Compound & Symmetry & Case & measured & Method & Remark & ΔE$_{f}$ [eV/atom] \\
\hline
rhombohedral Ag3 Cs3 Sb2 & R$\bar{3}$m, rhombohedral & - & - & DFT (PBE) & - & -0.36 \\
LuInGa2O6 & P-1 & - & - & DFT (r2SCAN) & - & -2.46 \\
rock-salt BaS & Fm-3m & - & formation enthalpy -460.2 kJ/mol (298.15 K) & PET-OMAD-S (machine-learned potential) & - & -2.11 \\
orthorhombic As1 O4 V1 & Cmmm, orthorhombic & - & - & r²SCAN+U & - & -1.90 \\
CaC & Immm & - & - & DFT (r2SCAN) & - & -0.08 \\
trigonal Sb2 Te3 & P$\bar{3}$m1, trigonal & - & Sb2 Te3 (rhombohedral, R-3m): formation enthalpy -56.5 kJ/mol (298 K) & r²SCAN+D4 & - & -0.13 \\
α-quartz SiO$_{2}$ & P3$_{1}$21, trigonal & - & formation enthalpy -910.94 kJ/mol (alpha, 298 K) & DFT (PBEsol) & - & -2.77 \\
monoclinic Cl8 Hg2 Pd1 Rb2 & C2/m, monoclinic & - & - & r²SCAN+rVV10 & - & -1.32 \\
orthorhombic As1 Pd2 & Cmc2$_{1}$, orthorhombic & - & - & DFT (r2SCAN) & - & -0.37 \\
cubic Ba2 Bi1 Cu1 & Fm$\bar{3}$m, cubic & - & - & hybrid DFT (HSE06) & - & -0.63 \\
AgAuBr4 & P-42c & - & - & r²SCAN+rVV10 & - & -0.18 \\
tetragonal Mn1 S2 Zn1 & I$\bar{4}$2d, tetragonal & - & - & DFT (r2SCAN) & - & -1.04 \\
Mg2Al2Se5 & P-3m1 & - & - & rev-vdW-DF2 & - & -1.05 \\
orthorhombic Cu1 Fe2 S6 & Pmn2$_{1}$, orthorhombic & - & - & r²SCAN+rVV10 & - & -0.41 \\
trigonal Ag1 Al1 & P3m1, trigonal & - & - & MACE-MPA-0 (machine-learned potential) & - & -0.04 \\
α-quartz BeF2 & P3121 & - & formation enthalpy -1026.8 kJ/mol (quartz type, 298 K) & DFT (PBE) & - & -3.25 \\
BiSbTe2Se & R-3m & - & - & r²SCAN+D4 & - & -0.24 \\
ZrSiO & P4/nmm & - & - & DFT (r2SCAN) & - & -1.94 \\
trigonal As1 O4 Tl3 & P$\bar{3}$, trigonal & - & - & r²SCAN+rVV10 & - & -1.20 \\
trigonal Ca1 Cu2 S2 & P$\bar{3}$m1, trigonal & - & - & DFT (r2SCAN) & - & -1.10 \\
rhombohedral Rb1 S5 Sc1 Zn3 & R3m, rhombohedral & - & - & HSEsol & - & -1.34 \\
hexagonal N4 Nb1 Ta1 Zr2 & P$\bar{6}$m2, hexagonal & - & - & DFT (PBEsol) & - & -1.58 \\
Sr3Au2 & R-3 & - & - & DFT (PBEsol) & - & -0.63 \\
triclinic Lu2 O9 Zr3 & P$\bar{1}$, triclinic & - & - & DFT (r2SCAN) & - & -3.78 \\
trigonal C1 Hf1 N1 Ti1 & P3m1, trigonal & - & - & DFT (PBE) & doubtful: it includes the strain energy of another functional's geometry & -1.22 \\
tetragonal Al1 Hf1 N3 Zr1 & I4mm, tetragonal & - & - & DFT (PBE) & doubtful: it includes the strain energy of another functional's geometry & -1.59 \\
tetragonal Cr1 Mn2 O6 & P4$_{2}$/mnm, tetragonal & - & - & DFT (r2SCAN) & - & -2.05 \\
orthorhombic Cs1 Na1 S1 Se1 Sn1 & Pnma, orthorhombic & - & - & r²SCAN+rVV10 & - & -1.07 \\
Ni2CuGaGe & Pnma & no spin & - & DFT (r2SCAN) & - & -0.20 \\
CaNpNi8B2 & P6/mmm & - & - & DFT (r2SCAN) & - & -0.35 \\
tetragonal Ga2 N4 Sc1 Y1 & P4mm, tetragonal & - & - & DFT (PBEsol) & - & -1.00 \\
Sr2FeN2 & C2/m & - & - & DFT (r2SCAN) & - & -0.74 \\